Simulation summary

crystal & symmetry & functional & result \\
\hline
RbK3I4 & No. 221 & PET-OMAD-S (machine-learned potential) & cell volume 355.5 Å³; number of atoms in the cell 8 \\
hcp aluminium & - & PET-MAD-S 1.6 (machine-learned potential) & conventional cell volume 32.01 Å³; number of atoms in the cell 2 \\
V5Cr & No. 65 & PBEsol & unit cell volume (12 atoms) 151.2 Å³ \\
WZ aluminium arsenide & - & HSE06 & volume of the unit cell (Z = 2) 91.44 Å³ \\
Cs2Zn3Cd5P2As4 & Fmm2 & r2SCAN & conventional cell volume 1648 Å³; number of atoms in the cell 64 \\
CaB4 (calcium tetraboride) & No. 127 & LDA & cell volume V 199.8 Å³; number of formula units Z 4 \\
CsMnAs2Te7 & No. 5 & PBE & volume of the conventional unit cell 896.9 Å³; number of atoms in the cell 22 \\
beta-cobalt metal & - & PBEsol & unit-cell volume (4 atoms) 41.66 Å³ \\
AlInO3 & No. 194 & HSE06 & volume of the conventional unit cell (Z = 2) 117.8 Å³ \\
BiSeO2 & No. 1 & r²SCAN+rVV10 & volume of the unit cell 866.9 Å³; number of formula units Z 12; volume per atom 18.06 Å³ \\
MoCr5AlGa & No. 25 & PET-MAD-S 1.6 (machine-learned potential) & conventional cell volume 99.46 Å³; number of formula units Z 1; volume per atom 12.43 Å³ \\
GeSi2C2Sn & P3m1 & MACE-MPA-0 (machine-learned potential) & unit-cell volume 94.77 Å³; number of formula units Z 1; volume per atom 15.79 Å³ \\
BaLaCuTe3 & No. 62 & r²SCAN+rVV10 & volume of the conventional unit cell 795.8 Å³; number of atoms in the cell 24 \\
Ca4Mg2Sb3As & No. 8 & PET-MAD-S 1.6 (machine-learned potential) & unit cell volume 580.9 Å³; number of formula units Z 2; volume per atom 29.05 Å³ \\
Au4Ag2Sn3 & No. 12 & HSE06 & unit-cell volume (18 atoms) 364.7 Å³ \\
DySb2AsSe6 & P21/m & r²SCAN+rVV10 & unit cell volume 526.2 Å³; number of atoms in the cell 20; volume per atom 26.31 Å³ \\
MgTi4InC2 & No. 187 & r2SCAN & unit-cell volume (Z = 1) 122.1 Å³; volume per atom 15.26 Å³ \\
HfTa2Sn3 & No. 22 & r2SCAN & unit cell volume (Z = 32) 4036 Å³ \\
Sr2TiBiO6 & No. 123 & PBE & conventional cell volume 145.2 Å³; number of formula units Z 1; volume per atom 14.52 Å³ \\
MgYLuNi9 & No. 160 & PBEsol & conventional cell volume (hexagonal axes) 474.2 Å³; number of formula units Z 3 \\
beta-tin elemental silicon & - & LDA & volume of the unit cell (4 atoms) 59.79 Å³ \\
WNiPd3 & Cm & PBEsol & cell volume V 137.9 Å³; number of atoms in the cell 10 \\
RbPbCuCl4 & No. 11 & r²SCAN+rVV10 & conventional cell volume (Z = 2) 364.6 Å³ \\
Fe5Ge & No. 164 & r2SCAN & cell volume 71.82 Å³; number of atoms in the cell 6 \\